Pd5Zn2Sb (Fmm2) by DFT (r2SCAN) → absorption of a small sphere in water (400 to 700 nm) 20 μm²/μm³, absorption of a small sphere in water (700 to 1350 nm) 4.9 μm²/μm³
Ca5Sn4 (C2/m) by DFT (r2SCAN) → absorption of a small sphere in water (400 to 700 nm) 13 μm²/μm³, absorption of a small sphere in water (700 to 1350 nm) 3.7 μm²/μm³
Pd6AuIn5 (Immm) by DFT (r2SCAN) → absorption of a small sphere in water (400 to 700 nm) 32 μm²/μm³, absorption of a small sphere in water (700 to 1350 nm) 2.1 μm²/μm³
ScMg2Ag (F-43m) by DFT (r2SCAN) → absorption of a small sphere in water (400 to 700 nm) 21 μm²/μm³, absorption of a small sphere in water (700 to 1350 nm) 6.6 μm²/μm³
Y3Pt2 (P-3m1) by DFT (r2SCAN) → absorption of a small sphere in water (400 to 700 nm) 26 μm²/μm³, absorption of a small sphere in water (700 to 1350 nm) 6.8 μm²/μm³
GdNi2O4 (Fd-3m) by r²SCAN+U → absorption of a small sphere in water (400 to 700 nm) 15 μm²/μm³, absorption of a small sphere in water (700 to 1350 nm) 11 μm²/μm³
SrMgGa2Al2 (P-3m1) by DFT (r2SCAN) → absorption of a small sphere in water (400 to 700 nm) 12 μm²/μm³, absorption of a small sphere in water (700 to 1350 nm) 5.4 μm²/μm³
Tl3O4 (Fd-3m) by DFT (r2SCAN) → absorption of a small sphere in water (400 to 700 nm) 9.6 μm²/μm³, absorption of a small sphere in water (700 to 1350 nm) 21 μm²/μm³
HfZrAs2S2 (Imm2) by DFT (r2SCAN) → absorption of a small sphere in water (400 to 700 nm) 8.9 μm²/μm³, absorption of a small sphere in water (700 to 1350 nm) 5.1 μm²/μm³
CaPd2Ag10 (Fmmm) by DFT (r2SCAN) → absorption of a small sphere in water (400 to 700 nm) 33 μm²/μm³, absorption of a small sphere in water (700 to 1350 nm) 3.1 μm²/μm³
Sc6RuPt5 (Cmmm) by DFT (r2SCAN) → absorption of a small sphere in water (400 to 700 nm) 27 μm²/μm³, absorption of a small sphere in water (700 to 1350 nm) 6.1 μm²/μm³
Ir3Sn4 (R-3m) by DFT (r2SCAN) → absorption of a small sphere in water (400 to 700 nm) 16 μm²/μm³, absorption of a small sphere in water (700 to 1350 nm) 6.1 μm²/μm³
VWMo6 (Cmmm) by DFT (r2SCAN) → absorption of a small sphere in water (400 to 700 nm) 9.6 μm²/μm³, absorption of a small sphere in water (700 to 1350 nm) 4.0 μm²/μm³
NbPt5Al4 (Pmmm) by DFT (r2SCAN) → absorption of a small sphere in water (400 to 700 nm) 19 μm²/μm³, absorption of a small sphere in water (700 to 1350 nm) 5.0 μm²/μm³
Y4NiPd3 (Pm) by DFT (r2SCAN) → absorption of a small sphere in water (400 to 700 nm) 21 μm²/μm³, absorption of a small sphere in water (700 to 1350 nm) 6.2 μm²/μm³
VNi2Pt (I-4m2) by DFT (r2SCAN) → absorption of a small sphere in water (400 to 700 nm) 6.6 μm²/μm³, absorption of a small sphere in water (700 to 1350 nm) 2.6 μm²/μm³
Y2SnSi2 (P4/mbm) by DFT (r2SCAN) → absorption of a small sphere in water (400 to 700 nm) 14 μm²/μm³, absorption of a small sphere in water (700 to 1350 nm) 4.9 μm²/μm³
Ba2Au5Ga4 (Fmmm) by DFT (r2SCAN) → absorption of a small sphere in water (400 to 700 nm) 20 μm²/μm³, absorption of a small sphere in water (700 to 1350 nm) 5.0 μm²/μm³
Y3Bi2Te (Immm) by r²SCAN+rVV10 → absorption of a small sphere in water (400 to 700 nm) 11 μm²/μm³, absorption of a small sphere in water (700 to 1350 nm) 8.8 μm²/μm³
Ag4TeSe (C2/c) by DFT (r2SCAN) → absorption of a small sphere in water (400 to 700 nm) 9.6 μm²/μm³, absorption of a small sphere in water (700 to 1350 nm) 3.3 μm²/μm³
Cu3As (I-43d) by DFT (r2SCAN) → absorption of a small sphere in water (400 to 700 nm) 17 μm²/μm³, absorption of a small sphere in water (700 to 1350 nm) 5.1 μm²/μm³
SrRh2Cu4 (I4/mmm) by DFT (r2SCAN) → absorption of a small sphere in water (400 to 700 nm) 17 μm²/μm³, absorption of a small sphere in water (700 to 1350 nm) 5.7 μm²/μm³
CaIn3 (I4/mmm) by DFT (r2SCAN) → absorption of a small sphere in water (400 to 700 nm) 12 μm²/μm³, absorption of a small sphere in water (700 to 1350 nm) 2.3 μm²/μm³
Y4Ru3Pd (P4/mmm) by DFT (r2SCAN) → absorption of a small sphere in water (400 to 700 nm) 20 μm²/μm³, absorption of a small sphere in water (700 to 1350 nm) 6.3 μm²/μm³
Y8AsP3S4 (R-3m) by DFT (r2SCAN) → absorption of a small sphere in water (400 to 700 nm) 8.5 μm²/μm³, absorption of a small sphere in water (700 to 1350 nm) 32 μm²/μm³
Sr3Pd2Ag7 (R-3m) by DFT (r2SCAN) → absorption of a small sphere in water (400 to 700 nm) 35 μm²/μm³, absorption of a small sphere in water (700 to 1350 nm) 4.7 μm²/μm³
LaScPt (P4/nmm) by DFT (r2SCAN) → absorption of a small sphere in water (400 to 700 nm) 21 μm²/μm³, absorption of a small sphere in water (700 to 1350 nm) 6.2 μm²/μm³
Ca4ZnAl (P4/mmm) by DFT (r2SCAN) → absorption of a small sphere in water (400 to 700 nm) 46 μm²/μm³, absorption of a small sphere in water (700 to 1350 nm) 5.5 μm²/μm³
La3SnO6 (Cmc21) by DFT (r2SCAN) → absorption of a small sphere in water (400 to 700 nm) 4.5 μm²/μm³, absorption of a small sphere in water (700 to 1350 nm) 4.3 μm²/μm³
Pd2AgBi2 (Immm) by DFT (r2SCAN) → absorption of a small sphere in water (400 to 700 nm) 15 μm²/μm³, absorption of a small sphere in water (700 to 1350 nm) 4.0 μm²/μm³
CePt4In (F-43m) by DFT (r2SCAN) → absorption of a small sphere in water (400 to 700 nm) 11 μm²/μm³, absorption of a small sphere in water (700 to 1350 nm) 4.3 μm²/μm³
LiYbPd2Sn4 (Amm2) by DFT (r2SCAN) → absorption of a small sphere in water (400 to 700 nm) 16 μm²/μm³, absorption of a small sphere in water (700 to 1350 nm) 6.8 μm²/μm³